Simulation summary

With PBE+U, we obtain for V2Pt2O7 (Fd-3m) a cell volume (Z = 8) of 936.3 Å³.
With r2SCAN+rVV10, we obtain for Ag2Sb2MnSe6 (C2/m) a unit cell volume of 513.9 Å³ and a number of formula units Z of 2.
With r2SCAN+rVV10, we obtain for MnLi2N2 (P-3m1) a unit cell volume (5 atoms) of 40.95 Å³.
Calculations on LiSrN (P42/mmc) with r2SCAN yield a unit-cell volume of 108.0 Å³ and a number of formula units Z of 2.
Calculations on ZrNb2Te6 (P-31m) with r2SCAN+rVV10 yield a conventional cell volume of 252.6 Å³, a number of formula units Z of 1 and a volume per atom of 28.07 Å³.
With MACE-MPA-0 (machine-learned potential), we obtain for wurtzite indium arsenide (P63mc) a unit cell volume of 118.9 Å³ and a number of atoms in the cell of 4.
With PBE, we obtain for Fe (Fm-3m) (remark: doubtful) a conventional cell volume of 41.28 Å³ and a number of atoms in the cell of 4.
With r2SCAN, we obtain for MgTlKF4 (I4mm) a unit cell volume (Z = 2) of 217.4 Å³.
Calculations on AlAg (P-6m2) with PBEsol yield a cell volume V (Z = 1) of 32.35 Å³.
With r2SCAN, we obtain for NbVAs2 (Pnma) a unit cell volume of 266.1 Å³ and a number of atoms in the cell of 16.
Calculations on C12H4F4I2O2 (P-1) with rVV10 yield a unit cell volume (24 atoms) of 325.0 Å³.
With PBE, we obtain for AuCu3-type Pt3Lu a volume of the unit cell (4 atoms) of 68.28 Å³.
With LDA, we obtain for ZnHg3S2Te2 (Pmm2) a conventional cell volume of 219.3 Å³, a number of formula units Z of 1 and a volume per atom of 27.41 Å³.
Calculations on AuIrLa (P-6m2) with GAM (remark: doubtful: it relaxed to a cell whose proportions differ from the given one's by over 8%) yield a unit cell volume (3 atoms) of 72.30 Å³.
Calculations on ordered BeSiAs0.5P1.5 (C2) with r2SCAN yield a unit cell volume of 275.7 Å³ and a number of atoms in the cell of 16.
Calculations on Bi3Ca2Na (P-62m) with rev-vdW-DF2 yield a unit-cell volume (Z = 2) of 418.3 Å³ and a volume per atom of 34.86 Å³.
With PET-OMAD-S (machine-learned potential), we obtain for WSnS4 (Imma) a unit cell volume of 531.8 Å³ and a number of atoms in the cell of 24.
With r2SCAN+rVV10, we obtain for Ba2HFCl2 (P-4m2) a volume of the unit cell (6 atoms) of 137.0 Å³.
Calculations on SbBN2 (R3m) with PBEsol yield a unit-cell volume (hexagonal axes) of 127.0 Å³, a number of formula units Z of 3 and a volume per atom of 10.58 Å³.
With vdW-DF3-opt2, we obtain for chalcopyrite SnMgAs2 a volume of the conventional unit cell (16 atoms) of 448.9 Å³.
Calculations on RuSc3B7 (Cmcm) with r2SCAN yield a cell volume V of 447.0 Å³ and a number of formula units Z of 4.
With PET-OMat-S (machine-learned potential), we obtain for Ni2ZnCa2 (Immm) a unit-cell volume of 192.2 Å³ and a number of formula units Z of 2.
Calculations on FeAsSe (P21/c) with PET-OMat-S (machine-learned potential) yield a unit cell volume of 190.6 Å³, a number of formula units Z of 4 and a volume per atom of 15.88 Å³.
Calculations on CaSrSe6 (P-4) with PET-OMat-S (machine-learned potential) yield a unit cell volume of 204.0 Å³ and a number of formula units Z of 1.
Calculations on SrPtAs (P63/mmc) with PBEsol yield a unit cell volume (6 atoms) of 138.9 Å³ and a volume per atom of 23.15 Å³.
Calculations on AlGa2P2Sb (I-4m2) with PBE yield a volume of the unit cell of 283.2 Å³, a number of atoms in the cell of 12 and a volume per atom of 23.60 Å³.
With r2SCAN+D3(BJ), we obtain for Ba4Te3S (Pm-3m) a volume of the conventional unit cell of 327.1 Å³ and a number of formula units Z of 1.
With r2SCAN, we obtain for CdRbCsSiSe4 (Pca21) a unit cell volume (64 atoms) of 2076 Å³.
Calculations on HfInScS5 (I41/amd) with r2SCAN+rVV10 yield a unit cell volume (Z = 16) of 2950 Å³.
Calculations on Mn4Ho3Ge6 (I4/mmm) with PBE yield a cell volume V of 469.0 Å³ and a number of formula units Z of 2.
Calculations on WCaF6 (Fm-3m) with PBEsol yield a cell volume V of 590.5 Å³ and a number of formula units Z of 4.
Calculations on Li2ScYSe4 (P2/m) with PBEsol yield a conventional cell volume (8 atoms) of 168.5 Å³ and a volume per atom of 21.06 Å³.